Crystal; Symmetry; System; Theory; Remark; Result; observed
Ga3Mn; #136; -; r2SCAN; -; "G-modulus 58 GPa; elastic modulus 140 GPa"; -
zinc-blende ZnSe; F-43m; +0.75% uniaxial strain along [110]; LDA; -; calculated E_g 1.00 eV; unstrained ZnSe (zincblende, F-43m): band gap 2.7 eV (298 K)
Al2CuHf; #123; -; r2SCAN; -; E_f -0.39 eV/atom; -
ScLiCl4; #10; -; r2SCAN + spin-orbit coupling; -; "energy separation of the spin-split valence bands 0.00 meV; coefficient α of the SOC-induced valence-band spin splitting 0.00 eV Å; conduction-band spin splitting 0.00 meV; spin-splitting parameter α of the conduction band 0.00 eV Å"; -
4H-SiC; P63mc; Ge on Si's site next to interstitial O; HSE06; -; "metastable (-/2-) double acceptor level above the valence band 1.66 eV; metastable (-/2-) double acceptor level below the conduction band 1.48 eV"; -
CoFe6Mn (001) surface; #123; -; r2SCAN; -; surface energy σ 1.82 J m⁻²; -
ZnAuAgCu; #216; -; r2SCAN; -; calculated E_g (with SOC) 0.00 eV; -
BiPtTi; #166; -; r2SCAN+rVV10; -; "PDOS(E_F) of titanium 3d orbitals per eV per atom of Ti 0.83; PDOS(E_F) of platinum 5d orbitals per eV per atom of Pt 0.15; PDOS(E_F) of bismuth 6s orbitals per eV per atom of Bi 0.036; PDOS(E_F) of bismuth 6p orbitals per eV per atom of Bi 0.48"; -
Aurivillius-phase barium bismuth tantalate; #139; n-type conduction; r2SCAN + spin-orbit coupling; -; "Seebeck coefficient (1e+18 cm⁻³ doping, 900 K) -673 μV K⁻¹; Seebeck coefficient (1e+19 cm⁻³ doping, 900 K) -475 μV K⁻¹; Seebeck coefficient (1e+20 cm⁻³ doping, 900 K) -278 μV K⁻¹; Seebeck coefficient (1e+21 cm⁻³ doping, 900 K) -99 μV K⁻¹"; -
CaAg4In2Ga; R-3m; -; r2SCAN; -; Fermi-level density of states 0.36 per eV per atom; -
Mo3RhB3; Cmcm; -; r2SCAN; -; "electric field gradient V_zz at Rh 0.67 ×10²¹ V/m²; rhodium electric field gradient (EFG) asymmetry parameter 0.41"; -
amorphous BaSrO (Ba fraction 0.7)/GaN interface; -; -; r2SCAN with hybrid band edges; a learned potential made the glass; hole barrier height -0.083 eV; -